Simulation summary

crystal	space group	method	remark	directionally averaged hole effective mass (harmonic mean) [m_e]
In2Se3S2	Cm, monoclinic	DFT (r2SCAN)	doubtful	0.853